| Crystal | Space group | Functional | Result |
|---|---|---|---|
| orthorhombic Rh-Cu compound RhCu$_5$ | Cmmm, no. 65 | r2SCAN | field gradient Vzz (Rh) -2.52 ×10²¹ V/m²; field gradient's asymmetry (Rh) 0.22 |
| V4Fe5Zn | P4/mmm | r2SCAN | field gradient Vzz (Zn) -1.45 ×10²¹ V/m²; field gradient's asymmetry (Zn) 0.00; quadrupole coupling size (Zn) 4.27 MHz; highest NQR line (Zn) 1.28 MHz |